Computed values

DFT (LDA) predicts that Hg2ZnTe3 [Imm2] has a cell volume (Z = 2) of 372.2 Å³ and a volume per atom of 31.01 Å³. r2SCAN+rVV10 predicts that Sn3Br2Cl4 [Amm2] has a unit-cell volume of 500.9 Å³, a number of atoms in the cell of 18 and a volume per atom of 27.83 Å³. DFT (PBEsol) predicts that SnSiC2 [P3m1] has a cell volume V of 156.7 Å³, a number of atoms in the cell of 12 and a volume per atom of 13.06 Å³. DFT (r2SCAN) gives Cs2SiSb2 [Ibam] a cell volume (20 atoms) of 872.0 Å³ and a volume per atom of 43.60 Å³.